DFT results

We ran r2SCAN+rVV10 on PtGeSe₃ (C2/m) and found that its electrons per atom (filled shells, Pt 5d) is 8.8, its band centre from the valence band top (filled shells, Pt 5d) is -2.56 eV, its electrons per atom (filled shells, Ge 4s) is 1.3, its band centre from the valence band top (filled shells, Ge 4s) is -9.79 eV, its electrons per atom (filled shells, Ge 4p) is 2.3 and its electrons per atom (filled shells, Se 4p) is 4.3.
We ran r2SCAN meta-GGA on TiTaGe₂Sb₂ (P4mm) and found that its electrons per atom (filled shells, Ti 3d) is 3.1, its band centre from the Fermi level (filled shells, Ti 3d) is -1.72 eV, its electrons per atom (filled shells, Ta 5d) is 4.2, its band centre from the Fermi level (filled shells, Ta 5d) is -2.63 eV, its electrons per atom (filled shells, Ge 4s) is 1.3 and its band centre from the Fermi level (filled shells, Ge 4s) is -8.98 eV.
When ScPt₄In₃ (I4/mmm) is calculated with r2SCAN meta-GGA, the electrons per atom (filled shells, Sc 3d) is 1.8, the band centre from the Fermi level (filled shells, Sc 3d) is -3.06 eV, the electrons per atom (filled shells, Pt 5d) is 9.1, the band centre from the Fermi level (filled shells, Pt 5d) is -3.46 eV, the electrons per atom (filled shells, In 5s) is 1.0 and the band centre from the Fermi level (filled shells, In 5s) is -6.99 eV.
When C₁₃H₁₃N₃O₂S (P-1) is calculated with r2SCAN+rVV10, the electrons per atom (filled shells, N 2p) is 3.6, the band centre from the valence band top (filled shells, N 2p) is -3.46 eV, the electrons per atom (filled shells, S 3p) is 3.9 and the band centre from the valence band top (filled shells, S 3p) is -2.46 eV.
When Sr2CuO3 (Immm) is calculated with r2SCAN meta-GGA, the electrons per atom (filled shells, Cu 3d) is 9.3, the band centre from the valence band top (filled shells, Cu 3d) is -2.94 eV, the electrons per atom (filled shells, O 2p) is 5.3 and the band centre from the valence band top (filled shells, O 2p) is -2.67 eV.
When BaLaTe₄ (C2/m) is calculated with r2SCAN+rVV10, the electrons per atom (filled shells, Ba 5p) is 6.0, the band centre from the Fermi level (filled shells, Ba 5p) is -12.82 eV, the electrons per atom (filled shells, La 5d) is 2.0, the electrons per atom (filled shells, La 4f) is 0.2, the band centre from the Fermi level (filled shells, La 4f) is -1.09 eV and the electrons per atom (filled shells, Te 5s) is 1.8.
When LiCaTa2O6F (Imma) is calculated with r2SCAN meta-GGA, the electrons per atom (filled shells, Ta 5d) is 2.3, the band centre from the valence band top (filled shells, Ta 5d) is -3.69 eV, the electrons per atom (filled shells, O 2p) is 5.0, the band centre from the valence band top (filled shells, O 2p) is -2.21 eV, the electrons per atom (filled shells, F 2p) is 5.8 and the band centre from the valence band top (filled shells, F 2p) is -3.28 eV.
When La₄AsP₂O (Cmcm) is calculated with r2SCAN+rVV10, the electrons per atom (filled shells, As 4p) is 3.9, the band centre from the Fermi level (filled shells, As 4p) is -2.20 eV, the electrons per atom (filled shells, P 3p) is 3.8, the band centre from the Fermi level (filled shells, P 3p) is -2.51 eV, the electrons per atom (filled shells, O 2p) is 4.7 and the band centre from the Fermi level (filled shells, O 2p) is -4.72 eV.
We ran r2SCAN meta-GGA on La₄Pd₅Cu₂ (P2/m) and found that its electrons per atom (filled shells, La 5d) is 2.1, its band centre from the Fermi level (filled shells, La 5d) is -2.42 eV, its electrons per atom (filled shells, La 4f) is 0.2, its band centre from the Fermi level (filled shells, La 4f) is -2.36 eV, its electrons per atom (filled shells, Pd 4d) is 9.3 and its band centre from the Fermi level (filled shells, Pd 4d) is -3.13 eV.
We ran r2SCAN meta-GGA on Ba₃Ge₂B₆O₁₆ (P-1) and found that its electrons per atom (filled shells, Ba 5p) is 5.9, its band centre from the valence band top (filled shells, Ba 5p) is -10.24 eV, its electrons per atom (filled shells, Ge 4s) is 0.6, its band centre from the valence band top (filled shells, Ge 4s) is -8.26 eV, its electrons per atom (filled shells, Ge 4p) is 1.0 and its band centre from the valence band top (filled shells, Ge 4p) is -4.98 eV.
We ran r2SCAN meta-GGA on Ba₂HoCu₃O₇ (Pmmm) and found that its electrons per atom (filled shells, Ba 5p) is 5.9, its band centre from the Fermi level (filled shells, Ba 5p) is -10.90 eV, its electrons per atom (filled shells, Ho 5d) is 1.2, its band centre from the Fermi level (filled shells, Ho 5d) is -3.76 eV, its electrons per atom (filled shells, Cu 3d) is 9.2 and its band centre from the Fermi level (filled shells, Cu 3d) is -2.81 eV.
When Ba₃HfTa₄O₁₅ (Pc) is calculated with r2SCAN meta-GGA, the electrons per atom (filled shells, Ba 5p) is 5.9, the band centre from the valence band top (filled shells, Ba 5p) is -10.73 eV, the electrons per atom (filled shells, Hf 5d) is 1.7, the band centre from the valence band top (filled shells, Hf 5d) is -2.99 eV, the electrons per atom (filled shells, Ta 5d) is 2.3 and the band centre from the valence band top (filled shells, Ta 5d) is -3.89 eV.
We ran r2SCAN+rVV10 on C24H22N4O8S2 (P-1) and found that its electrons per atom (filled shells, C 2p) is 2.7, its band centre from the valence band top (filled shells, C 2p) is -4.65 eV, its electrons per atom (filled shells, H 1s) is 0.6, its band centre from the valence band top (filled shells, H 1s) is -5.81 eV, its electrons per atom (filled shells, O 2p) is 4.8 and its band centre from the valence band top (filled shells, O 2p) is -2.83 eV.
We ran r2SCAN+rVV10 on PtTe₂Br (C2/m) and found that its electrons per atom (filled shells, Br 4p) is 5.4 and its band centre from the Fermi level (filled shells, Br 4p) is -2.17 eV.
We ran r2SCAN meta-GGA on CoNi2Pt6 (P-1) and found that its electrons per atom (filled shells, Co 3d) is 7.6, its band centre from the Fermi level (filled shells, Co 3d) is -2.76 eV, its electrons per atom (filled shells, Ni 3d) is 8.7, its band centre from the Fermi level (filled shells, Ni 3d) is -2.12 eV, its electrons per atom (filled shells, Pt 5d) is 9.0 and its band centre from the Fermi level (filled shells, Pt 5d) is -3.63 eV.
We ran r2SCAN+rVV10 on C₁₀H₁₀CdCl₂N₂S₂ (Fdd2) and found that its electrons per atom (filled shells, N 2p) is 3.6, its band centre from the valence band top (filled shells, N 2p) is -7.24 eV, its electrons per atom (filled shells, H 1s) is 0.6, its band centre from the valence band top (filled shells, H 1s) is -6.60 eV, its electrons per atom (filled shells, Cd 4d) is 10 and its band centre from the valence band top (filled shells, Cd 4d) is -7.39 eV.
We ran r2SCAN+rVV10 on LiTl2YBr6 (P21/c) and found that its electrons per atom (filled shells, Tl 6s) is 2.0, its band centre from the valence band top (filled shells, Tl 6s) is -3.21 eV, its electrons per atom (filled shells, Tl 6p) is 0.8, its electrons per atom (filled shells, Y 4d) is 1.7, its electrons per atom (filled shells, Br 4p) is 5.4 and its band centre from the valence band top (filled shells, Br 4p) is -1.64 eV.
When MnPd3Au (C2/c) is calculated with r2SCAN meta-GGA, the electrons per atom (filled shells, Mn 3d) is 5.4, the band centre from the Fermi level (filled shells, Mn 3d) is -3.18 eV, the electrons per atom (filled shells, Pd 4d) is 9.4, the band centre from the Fermi level (filled shells, Pd 4d) is -2.49 eV, the electrons per atom (filled shells, Au 5d) is 9.7 and the band centre from the Fermi level (filled shells, Au 5d) is -4.50 eV.
We ran r2SCAN+rVV10 on C₆H₁₈N₄O₆ (P2₁/c) and found that its electrons per atom (filled shells, C 2p) is 3.0, its band centre from the valence band top (filled shells, C 2p) is -4.05 eV, its electrons per atom (filled shells, H 1s) is 0.6, its band centre from the valence band top (filled shells, H 1s) is -4.98 eV, its electrons per atom (filled shells, O 2p) is 4.5 and its band centre from the valence band top (filled shells, O 2p) is -2.81 eV.
When RuRh9Pt2 (P4/mmm) is calculated with r2SCAN meta-GGA, the electrons per atom (filled shells, Ru 4d) is 7.1, the band centre from the Fermi level (filled shells, Ru 4d) is -3.14 eV, the electrons per atom (filled shells, Rh 4d) is 8.1, the band centre from the Fermi level (filled shells, Rh 4d) is -3.10 eV, the electrons per atom (filled shells, Pt 5d) is 8.8 and the band centre from the Fermi level (filled shells, Pt 5d) is -4.02 eV.
We ran r2SCAN meta-GGA on SrGa₂Al₂ (I4/mmm) and found that its electrons per atom (filled shells, Ga 4s) is 1.1, its band centre from the Fermi level (filled shells, Ga 4s) is -7.12 eV, its electrons per atom (filled shells, Ga 4p) is 2.6, its band centre from the Fermi level (filled shells, Ga 4p) is -3.15 eV, its electrons per atom (filled shells, Al 3p) is 2.1 and its band centre from the Fermi level (filled shells, Al 3p) is -3.87 eV.
When ZrGeTeSe₃ (Cmc2₁) is calculated with r2SCAN+rVV10, the electrons per atom (filled shells, Zr 4d) is 2.9, the electrons per atom (filled shells, Ge 4s) is 1.6, the band centre from the valence band top (filled shells, Ge 4s) is -8.15 eV, the electrons per atom (filled shells, Ge 4p) is 2.2, the electrons per atom (filled shells, Te 5s) is 1.8 and the band centre from the valence band top (filled shells, Te 5s) is -11.34 eV.
When BaCuAl (Pnma) is calculated with r2SCAN meta-GGA, the electrons per atom (filled shells, Ba 5p) is 6.0, the band centre from the Fermi level (filled shells, Ba 5p) is -13.98 eV, the electrons per atom (filled shells, Cu 3d) is 9.8, the band centre from the Fermi level (filled shells, Cu 3d) is -3.15 eV, the electrons per atom (filled shells, Al 3p) is 2.8 and the band centre from the Fermi level (filled shells, Al 3p) is -2.18 eV.
When C₄H₄N₆S₂ (C2/c) is calculated with r2SCAN+rVV10, the electrons per atom (filled shells, C 2p) is 2.3, the band centre from the valence band top (filled shells, C 2p) is -4.89 eV, the electrons per atom (filled shells, H 1s) is 0.6, the band centre from the valence band top (filled shells, H 1s) is -7.23 eV, the electrons per atom (filled shells, N 2p) is 3.5 and the band centre from the valence band top (filled shells, N 2p) is -4.21 eV.
We ran r2SCAN meta-GGA on NbMnFeSi (F-43m) and found that its electrons per atom (filled shells, Si 3p) is 3.0 and its band centre from the valence band top (filled shells, Si 3p) is -4.42 eV.
We ran r2SCAN+U on FeRhTeO6 (P42nm) and found that its electrons per atom (filled shells, Fe 3d) is 5.6, its band centre from the valence band top (filled shells, Fe 3d) is -6.73 eV, its electrons per atom (filled shells, Rh 4d) is 7.2, its band centre from the valence band top (filled shells, Rh 4d) is -2.36 eV, its electrons per atom (filled shells, Te 5s) is 0.8 and its band centre from the valence band top (filled shells, Te 5s) is -11.09 eV.
When Sr₃Pt₇Si₂ (R-3m) is calculated with r2SCAN meta-GGA, the electrons per atom (filled shells, Pt 5d) is 9.1, the band centre from the Fermi level (filled shells, Pt 5d) is -3.70 eV, the electrons per atom (filled shells, Si 3p) is 2.9 and the band centre from the Fermi level (filled shells, Si 3p) is -5.12 eV.
When Sr₄Ir₂Zn₃ (C2/m) is calculated with r2SCAN meta-GGA, the electrons per atom (filled shells, Ir 5d) is 8.8, the band centre from the Fermi level (filled shells, Ir 5d) is -2.01 eV, the electrons per atom (filled shells, Zn 3d) is 10 and the band centre from the Fermi level (filled shells, Zn 3d) is -7.12 eV.
When SrBi₆V₄O₂₀ (P-1) is calculated with r2SCAN meta-GGA, the electrons per atom (filled shells, O 2p) is 4.9 and the band centre from the valence band top (filled shells, O 2p) is -2.38 eV.
We ran r2SCAN+rVV10 on C₁₂H₂₂N₄O₂ (Fdd2) and found that its electrons per atom (filled shells, C 2p) is 2.7, its band centre from the valence band top (filled shells, C 2p) is -5.79 eV, its electrons per atom (filled shells, H 1s) is 0.7, its band centre from the valence band top (filled shells, H 1s) is -5.63 eV, its electrons per atom (filled shells, O 2p) is 4.7 and its band centre from the valence band top (filled shells, O 2p) is -4.29 eV.
We ran r2SCAN meta-GGA on Ta₄Nb₃Sn (P4/mmm) and found that its electrons per atom (filled shells, Sn 5p) is 2.9 and its band centre from the Fermi level (filled shells, Sn 5p) is -3.60 eV.
When Ta₃Al (Pm-3n) is calculated with r2SCAN meta-GGA, the electrons per atom (filled shells, Ta 5d) is 4.0, the band centre from the Fermi level (filled shells, Ta 5d) is -1.96 eV, the electrons per atom (filled shells, Al 3p) is 2.4 and the band centre from the Fermi level (filled shells, Al 3p) is -2.84 eV.